Computed values

With r²SCAN+rVV10, we obtain for the indium gallium sulfide InGa4S7 in Pmn21 a B0 of 28 GPa. Calculations on the potassium mercury fluoride KHg2F8 in P-1 with HSE06 yield a calculated E_gap of 0.00 eV. Calculations on the La-Cu-Au compound La3Cu2Au in P-3m1 with r2SCAN yield a N(EF) of 0.73 per eV per atom. Calculations on the Ti8C2N3(2 2 1) surface in C2/m with r2SCAN yield a work function φ of 3.64 eV. Calculations on the yttrium titanium tin oxide Y4Ti3SnO14 in R-3m with GW (G0W0 from r²SCAN) yield a calculated minimum direct band gap of 5.13 eV, a quasi-particle pole strength at the valence band top of 0.75, a Z factor at the conduction band edge of 0.74, a bandgap calculated with spin–orbit coupling (SOC) of 5.10 eV and a calculated minimum vertical band gap in the presence of SOC of 5.10 eV. Calculations on SbY in contact with a-Al2O3 with r2SCAN (remark: a learned potential made the glass) yield a workfunction of the detached gate metal of 3.02 eV and a work of adhesion Wad for rigid separation of 1.57 J/m². With r2SCAN, we obtain for Cs2Al2Si3O10 in Fdd2 an ion-clamped dielectric constant of 2.40, an ionic dielectric constant ε_ion of 4.75, a refractive index (RI) of 1.55, a double refraction of 0.018, a reflectance in the transparent region below the gap of 0.046 and an electronic polarisability of 21.2 Å³ per formula unit. Calculations on the Pd-Au-Zn compound Pd2AuZn6 in P-62m with vdW-DF3-opt2 yield an average DOS within approximately ±0.2 eV of the Fermi level of 0.305 states/eV per atom. With AMSET without the carriers' screening of phonons (r²SCAN's bands fitted to HSE06's, with spin-orbit coupling), we obtain for SbSe2 in Cmc21 a μh (AMSET, 600 K) of 19 cm²/Vs, a (S²σ)_max for hole doping (AMSET, T = 600 K) of 11.7 μW/(cm K²), a S (AMSET, p = 10¹⁹ cm⁻³, T = 600 K) of 395 μV K⁻¹, a maximum p-type thermoelectric figure of merit at 600 K (assumed κL) of 0.54, a hole mobility μh at 600 K along the second-highest-mobility axis (AMSET) of 20 cm²/Vs and a hole POP scattering rate at 600 K (undoped crystal) of 161.2 per ps. With r2SCAN, we obtain for the potassium lithium telluride KLiTe in P4/nmm a lattice contribution to the thermal conductivity along a at 300 K (Boltzmann transport, r2SCAN functional) of 2.82 W/m·K, a r2SCAN lattice thermal conductivity κL in the b direction at 300 K from the phonon Boltzmann equation of 2.82 W/m·K, a lattice contribution to the c-axis thermal conductivity at 300 K from Boltzmann transport theory at the r2SCAN level of 1.47 W/m·K, a mean free path above which phonons carry half of the heat at 300 K (Boltzmann transport, r²SCAN) of 17.1 nm, an isotope-pure κph at T = 300 K, averaged over directions (BTE, r2SCAN) of 2.46 W/m·K and a 4-phonon to total scattering rate ratio τ_4ph⁻¹/τ_tot⁻¹ for heat-carrying modes at 300 K (r2SCAN) of 17.3 %. With r²SCAN+rVV10, we obtain for face-centered cubic gold (111) on top of cubic gallium phosphide (111)B a minimum interfacial distance of 2.37 Å and a dipole-induced potential shift at the interface of -0.44 eV. With r2SCAN, we obtain for Cl on Se's site next to Mo on W's site in 2H-WSe2 in P63/mmc a pair binding energy (isolated defects minus complex) for Cl_Se[+] + Mo_W[0] → (Cl_Se-Mo_W)[+] of 0.05 eV.